Computed values

At the r2SCAN+rVV10 level, orthorhombic potassium gallium antimonide KGaSb [Pmmn] shows an average Bader volume of K of 24.0 Å³, an average Bader volume of Ga of 22.3 Å³ and an average Bader volume of Sb of 47.1 Å³.
At the PBEsol level, the (010) surface of TiW2NbO8 [Imm2] (10.3 Å film) shows a surface energy γ of 1.19 J/m².
At the r2SCAN+rVV10 level, triclinic C4H7N8NaO3 [P-1] shows a B_0 of 27 GPa.
At the r2SCAN+rVV10 level, a nanosheet of trigonal cadmium manganese bromide CdMn2Br6 [P-31m] (1 layer thick) shows an energy of cleavage of 0.20 J/m².
According to r2SCAN+rVV10, P-43m Cu3NbSe4(100)/I-42m Cu2CdGeSe4(001) has a closest atomic contact across the interface of 2.39 angstrom.
According to PBEsol, the (01-12) face of geikielite (magnesium titanate) [R-3] has a surface energy γ of 1.23 J/m².
At the PBEsol level, the (11-20) surface of Y3N2 [R-3m] (5.2 Å film) shows a D(E) averaged from about 0.2 eV below to about 0.2 eV above E_F of 0.881 states/eV per atom.
At the r²SCAN level, rhombohedral Sr-Pd-Au compound SrPdAu2 [R-3m] shows a strontium 4d density of states at the Fermi energy per eV per strontium atom of 0.27, a palladium 4d density of states at the Fermi energy per eV per palladium atom of 0.18 and a gold 5d density of states at the Fermi energy per eV per gold atom of 0.072.
According to r²SCAN, monoclinic Zn-Ga-Al compound Zn6Ga5Al [C2/m] has a stiffness coefficient c44 of 47.2 GPa, a stiffness coefficient c55 of 46.1 GPa, a stiffness coefficient c66 of 11.9 GPa, a stiffness coefficient c15 of 11.6 GPa, a stiffness coefficient c25 of -10.7 GPa and a stiffness coefficient c35 of 2.1 GPa.
According to r²SCAN, orthorhombic Ti-Mn-Ga compound Ti8MnGa2 [Immm] has a maximum spin moment within an atomic sphere of 1.26 μ_B.
At the r²SCAN level, Cr2Se3 [R-3c] shows an electron DOS mass m_de of 2.7 m0, a CB effective density of states at room temperature of 1.1e+20 cm⁻³, an energy difference from the first conduction band to the next with the same spin of 0.10 eV, a spin splitting between the conduction band edges of 0.94 eV, an effective mass of holes of 0.40 m0 and an effective hole mass for density of states calculations of 0.22 m0.
According to r2SCAN+rVV10, C2/m CuAl(10-1)/C2/c Y2SiO5(11-1) has a closest atomic contact across the interface of 1.83 angstrom and an interface dipole Δ of 2.50 eV.
According to r²SCAN, trigonal zinc oxide [P3m1] has a P_sp of 86.4 μC cm⁻², a switching energy barrier ΔE (upper limit) of 159 meV per atom, an upper bound on the polar well depth of 55.9 meV per atom, an intrinsic coercive field E_c (upper bound) of 114 MV/cm and a total-energy difference E(nonpolar reference) − E(polar) of 100 meV per atom.
According to r²SCAN, Sc4CoCu2Ga [R-3m] has a relative change in magnetic moment per unit volumetric strain, (dM/M)/(dV/V) of 2.31 and a bulk modulus of elasticity of 89.8 GPa.
At the r2SCAN+rVV10 level, rhombohedral InGeTe [R-3m] shows a heat of formation of -0.25 eV per atom.
At the PET-MAD-S 1.6 (machine-learned potential) level, trigonal Ga2Al2N3As [P3m1] (5 GPa) shows a lowest ω_opt(Γ) (< 0 if imaginary) of 78.36 cm-1.